DFT results

At the hybrid DFT (HSE06) level, GaV4Te4Se4 [F-43m, #216] shows a computed smallest direct gap of 1.21 eV. At the hybrid DFT (HSE06) level, Li2Ni3AsO8 [R-3, #148] shows a computed smallest direct gap of 2.60 eV. At the hybrid DFT (HSE06) level, CdBeTe2 [Pna21] shows a computed smallest direct gap of 2.70 eV, a density ρ of 5.58 g/cm^3 and a decomposition energy ΔEd (compound minus competing phases) of 28 meV atom⁻¹. At the GW (G0W0@r²SCAN) level, YMoN3 [P21/m, #11] shows a computed smallest direct gap of 2.37 eV, a VBM quasiparticle weight Z of 0.75, a Z_CBM of 0.76, a bandgap calculated with spin–orbit coupling (SOC) of 2.27 eV and a computed direct gap Eg,dir with spin-orbit coupling included of 2.37 eV. At the r²SCAN+U level, Li4Fe2Si3O10 [C2/c, #15] shows a computed smallest direct gap of 2.94 eV. At the hybrid DFT (HSE06) level, KCuZrTe2S [Cmcm, #63] shows a computed smallest direct gap of 0.30 eV, a bandgap calculated with spin–orbit coupling (SOC) of 0.20 eV and a computed direct gap Eg,dir with spin-orbit coupling included of 0.20 eV. According to r²SCAN+rVV10, C12H11BNF3 [P1, #1] has a computed smallest direct gap of 1.61 eV. According to hybrid DFT (HSE06), MgHgS2 [P-4m2, #115] has a computed smallest direct gap of 2.13 eV.